Simulation summary

Task: estimate the r²SCAN result for CrFe14Al (P4/mmm, tetragonal).
Answer: energy above the ground-state hull 20 meV/atom, cohesion energy 4.56 eV per atom, density of states at the Fermi level 0.60 per eV per atom, γ_band 22.7 mJ/(mol K²) and D_calc 7.53 g/cm^3